Within r2SCAN meta-GGA, Rh10As4P (R-3m) is found to have a convex hull distance ΔE_hull of 5 meV atom⁻¹, a cohesive energy (E_coh) of 5.20 eV/atom, a total density of states (TDOS) at EF of 0.34 per eV per atom, a Sommerfeld constant without mass enhancement of 12.2 mJ/(mol K²) and a mass density of 9.98 g/cm3. Within r2SCAN meta-GGA, RuVTa2 (P4/mmm, No. 123) is found to have a convex hull distance ΔE_hull of 0.0 meV atom⁻¹, a cohesive energy (E_coh) of 7.07 eV/atom, a total density of states (TDOS) at EF of 0.43 per eV per atom, a Sommerfeld constant without mass enhancement of 4.08 mJ/(mol K²), a mass density of 13.7 g/cm3 and a formation enthalpy with spin-orbit coupling of -0.363 eV/atom. Fe10TiY (Pmmm, No. 47) was studied in r2SCAN meta-GGA, where its convex hull distance ΔE_hull equals 117 meV atom⁻¹, its cohesive energy (E_coh) equals 4.57 eV/atom, its total density of states (TDOS) at EF equals 0.55 per eV per atom, its Sommerfeld constant without mass enhancement equals 15.6 mJ/(mol K²) and its mass density equals 6.80 g/cm3. Ir5Sc3Si2 (P4/mbm, No. 127) was studied in r2SCAN meta-GGA, where its convex hull distance ΔE_hull equals 19 meV atom⁻¹, its cohesive energy (E_coh) equals 6.75 eV/atom, its total density of states (TDOS) at EF equals 0.24 per eV per atom, its Sommerfeld constant without mass enhancement equals 5.7 mJ/(mol K²), its mass density equals 12.2 g/cm3 and its formation enthalpy with spin-orbit coupling equals -1.027 eV/atom. Y4GeAs3 (Pm-3m, No. 221) was studied in r2SCAN meta-GGA, where its convex hull distance ΔE_hull equals 60 meV atom⁻¹, its cohesive energy (E_coh) equals 5.17 eV/atom, its total density of states (TDOS) at EF equals 0.27 per eV per atom, its Sommerfeld constant without mass enhancement equals 5.12 mJ/(mol K²) and its mass density equals 5.46 g/cm3. Within r2SCAN meta-GGA, AlFe6Ta5 (Immm, No. 71) is found to have a convex hull distance ΔE_hull of 64 meV atom⁻¹, a cohesive energy (E_coh) of 6.05 eV/atom, a total density of states (TDOS) at EF of 0.62 per eV per atom, a Sommerfeld constant without mass enhancement of 17.5 mJ/(mol K²), a mass density of 12.58 g/cm3 and a formation enthalpy with spin-orbit coupling of -0.113 eV/atom. Within r2SCAN meta-GGA, Ga2CuBa3 (C2/c, No. 15) is found to have a convex hull distance ΔE_hull of 27 meV atom⁻¹, a cohesive energy (E_coh) of 2.93 eV/atom, a total density of states (TDOS) at EF of 0.70 per eV per atom, a Sommerfeld constant without mass enhancement of 9.84 mJ/(mol K²) and a mass density of 5.11 g/cm3. BaTe6 (P21/m) was studied in r2SCAN+rVV10, where its convex hull distance ΔE_hull equals 111 meV atom⁻¹, its cohesive energy (E_coh) equals 2.97 eV/atom, its total density of states (TDOS) at EF equals 0.27 per eV per atom, its Sommerfeld constant without mass enhancement equals 4.41 mJ/(mol K²), its mass density equals 5.89 g/cm3 and its formation enthalpy with spin-orbit coupling equals -0.508 eV/atom. Within r2SCAN+U, Mn2Nd2BaO7 (I4/mmm, No. 139) is found to have a convex hull distance ΔE_hull of 6 meV atom⁻¹, a total density of states (TDOS) at EF of 0.08 per eV per atom, a Sommerfeld constant without mass enhancement of 2.3 mJ/(mol K²), a mass density of 6.85 g/cm3 and a net moment of the non-4f electrons of 8 μB per formula unit. RuNb2Ta (P4/mmm, No. 123) was studied in r2SCAN meta-GGA, where its convex hull distance ΔE_hull equals 58 meV atom⁻¹, its cohesive energy (E_coh) equals 7.00 eV/atom, its total density of states (TDOS) at EF equals 0.46 per eV per atom, its Sommerfeld constant without mass enhancement equals 4.32 mJ/(mol K²), its mass density equals 11.61 g/cm3 and its formation enthalpy with spin-orbit coupling equals -0.224 eV/atom. Within r2SCAN meta-GGA, Ti2CrCo (Fm-3m) is found to have a convex hull distance ΔE_hull of 99 meV atom⁻¹, a cohesive energy (E_coh) of 4.50 eV/atom, a total density of states (TDOS) at EF of 1.01 per eV per atom, a Sommerfeld constant without mass enhancement of 9.52 mJ/(mol K²) and a mass density of 6.10 g/cm3. Within r2SCAN meta-GGA, BiSnMg4 (C2/c, No. 15) is found to have a convex hull distance ΔE_hull of 129 meV atom⁻¹, a cohesive energy (E_coh) of 2.20 eV/atom, a total density of states (TDOS) at EF of 0.30 per eV per atom, a Sommerfeld constant without mass enhancement of 4.26 mJ/(mol K²), a mass density of 4.54 g/cm3 and a formation enthalpy with spin-orbit coupling of -0.123 eV/atom.